DFT results

Task: estimate the r²SCAN+rVV10 result for TaV2Te6 in C2/m (remark: metallic, and in good metals electrons carry most of the heat).
Answer: ratio of bulk to shear moduli (K/G) 1.78, longitudinal acoustic velocity 2.75 km s⁻¹, speed of sound (transverse waves) 1.56 km s⁻¹, vm 1.74 km s⁻¹, Debye temp. 171 K and minimum phonon thermal conductivity 0.36 W/(m·K)

Q: What does r²SCAN+U give for maricite-type NaNiPO₄?
A: The magnetic moment per atom is 0.00 Bohr magnetons per atom.

Task: estimate the r²SCAN+rVV10 result for a W(110)/Nb₂O₅(110) stack (remark: this method failed a lab check: a work of adhesion's change between two substrates).
Answer: work of separation 1.77 J m⁻², interfacial work of adhesion (bounded above by 2γ of the metal) 1.77 J m⁻² and Young's contact angle 123 deg

Task: estimate the DFT-r2SCAN result for Mg2TiSiN4 in Pmn21 (remark: without LO-TO splitting).
Answer: maximum zone-center phonon frequency (no LO-TO splitting) 856 cm^-1

Q: What does PET-MAD-S 1.6+D3(BJ) (machine-learned potential) give for ZrSn₂S₄Se₂ in C2/m (+1.5% biaxial strain in the (001) plane)?
A: The average volume per atom is 24.5 Å^3/atom.

Q: What does DFT-r2SCAN give for Ca₅V₃O₁₂Cl apatite?
A: The ratio of bulk to shear moduli (K/G) is 2.12, the longitudinal acoustic velocity is 6.10 km s⁻¹, the speed of sound (transverse waves) is 3.28 km s⁻¹, the vm is 3.67 km s⁻¹, the Debye temp. is 450 K and the minimum phonon thermal conductivity is 1.2 W/(m·K).

Task: estimate the DFT-r2SCAN result for Sr₂PdPtSn₄ in Amm2.
Answer: ε′(633 nm) 2.8 and imaginary part of the dielectric function at 633 nm 14

Task: estimate the DFT-r2SCAN result for ordered Cd₀.₇₅Zn₀.₂₅O in Pmn2₁.
Answer: K0 116 GPa

Q: What does r²SCAN+rVV10 give for C₆H₇BrO₄ in P1̄?
A: The 2p orbital population per C atom (occupied states) is 2.5, the normalized first moment of the occupied C 2p projected density of states about the VBM is -4.51 eV, the 1s orbital population per H atom (occupied states) is 0.7, the normalized first moment of the occupied H 1s projected density of states about the VBM is -4.77 eV, the 2p orbital population per O atom (occupied states) is 4.6 and the normalized first moment of the occupied O 2p projected density of states about the VBM is -3.60 eV.

Q: What does DFT-r2SCAN give for Ti₂Ni₂PdPtAl₂ in P4̄m2?
A: The average QTAIM atomic volume of Ti is 9.4 Å^3, the average QTAIM atomic volume of Ni is 15.6 Å^3, the average QTAIM atomic volume of Pd is 21.7 Å^3, the average QTAIM atomic volume of Pt is 24.9 Å^3 and the average QTAIM atomic volume of Al is 7.2 Å^3.

Q: What does DFT-r2SCAN give for LaMg₂NbN₄ in Pmn2₁ (at 300 K)?
A: The κL along a is 12 W/(m·K), the b-direction phonon thermal conductivity kph is 5.6 W/(m·K) and the lattice thermal conductivity along [001] is 8.5 W/(m·K).

Task: estimate the DFT-r2SCAN result for Ca₅Rh₂Ag in I4/mcm.
Answer: Im ε_inter at ħω = 0.5 eV 72, Im ε_inter at ħω = 0.75 eV 48, Im ε_inter at ħω = 1 eV 31, Im ε_inter at ħω = 1.25 eV 19, Im ε_inter at ħω = 1.5 eV 18 and Im ε_inter at ħω = 2 eV 14

Task: estimate the DFT-r2SCAN result for the Sb₃O₇F (100) surface in Cmmm (2 O termination above Sb₃O₃F).
Answer: direction-averaged surface stress (tensile positive) 1.8 N/m

Task: estimate the DFT-r2SCAN result for Zn₃Ga₂ in R3̄m.
Answer: Im ε_inter at ħω = 3 eV 5.8 and Im ε_inter at ħω = 5 eV 1.3

Q: What does DFT-r2SCAN give for Ag3TaI2F6 in C2/m?
A: The I quadrupolar coupling constant CQ (absolute value) is 345 MHz and the highest zero-field quadrupole resonance frequency of the I nuclei is 95.7 MHz.

Q: What does DFT-r2SCAN give for LaScCu₂Ga₂ in P3̄m1?
A: The Im ε_inter at ħω = 3 eV is 11 and the Im ε_inter at ħω = 5 eV is 9.3.

Task: estimate the DFT-r2SCAN result for Sr₂Pd₄CuSn₃ in P4̄m2.
Answer: hyperbolic bandwidth 0.00 eV and average interband contribution to Im(ε) in the 800–2500 nm range 32

Q: What does DFT-r2SCAN give for CsRbTiO₃ in C2/c?
A: The electric field gradient Vzz at Cs is -11.5 ×10²¹ V/m², the cesium electric field gradient (EFG) asymmetry parameter is 0.03, the Cs quadrupolar coupling constant CQ (absolute value) is 0.952 MHz, the highest zero-field quadrupole resonance frequency of the Cs nuclei is 0.204 MHz, the electric field gradient Vzz at Rb is -6.76 ×10²¹ V/m² and the rubidium electric field gradient (EFG) asymmetry parameter is 0.62.

Q: What does r²SCAN+rVV10 with HSE06 band edges give for P4/mbm Hf3Ge2(110) on P63/mmc GaSe(0001) (remark: this method failed a lab check: a barrier's change between two metals on one substrate)?
A: The barrier height ΦBn is 1.37 eV and the barrier height ΦBp is 0.42 eV.

Q: What does DFT-r2SCAN give for Y₂RuZn₆ in P3̄m1?
A: The bare conduction-electron plasma energy Ep is 3.49 eV, the minimum Drude plasma frequency over polarization directions is 3.43 eV, the first (lowest) plasmon energy is 13.91 eV, the absorptance averaged over the solar spectrum in the opaque limit is 40 %, the visible light transmission (VLT) through a 10 nm film is 17 % and the hyperbolic bandwidth is 0.00 eV.

Task: estimate the DFT-HSE06 result for the Zr 3d5/2 core level of ZrGe₂ in Cmcm.
Answer: binding energy with respect to EF 178.63 eV

Task: estimate the DFT-r2SCAN result for MgTiPt4Zn2 in P4/mmm.
Answer: CIELAB lightness 76, colour parameter a* 2, CIELAB b* -4 and metric chroma C*ab 4

Task: estimate the DFT-r2SCAN result for the (10-10) surface of Mg3Zn11 in P-6m2 (remark: on the MgZn side of (10−10), C next to Mg, H to Mg and Zn).
Answer: dissociative adsorption barrier of gas-phase CH₄ (r2SCAN) 1.769 eV, r2SCAN activation energy for dissociation of adsorbed CH₄ 1.86 eV, r2SCAN saddle-point energy for CH₄ dissociation 1.77 eV and E_ads(dissociated CH₄, adjacent fragments, r2SCAN) 0.86 eV

Q: What does DFT-r2SCAN give for the NdCrB₄ (110) surface in Pbam?
A: The work function is 3.09 eV.